Task: estimate the r2SCAN meta-GGA result for Al3Th (P63/mmc).
Answer: magnetic moment 0.00 μB per formula unit

Q: What does r2SCAN meta-GGA give for Hf4Y2BaTe12 (C2/m)?
A: The total spin moment per formula unit is 0.00 μB.

Task: estimate the r2SCAN+D4 result for HfSbTe (Immm).
Answer: net magnetic moment per formula unit 0.00 μB

Task: estimate the SCAN+rVV10 result for Zn3MnTe4 (P-42m).
Answer: total spin moment per formula unit 0.00 μB

Task: estimate the DFT (PBEsol) result for PdCoFe (P3m1) (remark: another spin order may be lower).
Answer: total magnetic moment 4.66 μB per formula unit

Task: estimate the DFT (PBE) result for Ir3LaB (Pm-3m).
Answer: net magnetic moment 0.00 μB/formula unit

Q: What does r2SCANh give for Ag2InGaS4 (I-4)?
A: The magnetic moment per formula unit is 0.00 μB.

Task: estimate the r2SCAN meta-GGA result for Ca12Ba17 (I-43m).
Answer: magnetic moment 1.55 μB/formula unit

Task: estimate the r2SCAN meta-GGA result for Y4Se3S2 (C2/m).
Answer: net moment 0.00 μB/formula unit

Task: estimate the PBE+U result for manganese(III) fluoride (R-3).
Answer: magnetic moment 4.0 μB per formula unit

Task: estimate the N12 result for Ba2LaIrO6 (C2/m) (remark: other calculations of this phase find no net moment).
Answer: total spin moment 2.0 μB/formula unit

Q: What does r2SCAN meta-GGA give for K3CoTa4Si2O17 (C2/m)?
A: The net magnetic moment is 0.00 μB per formula unit.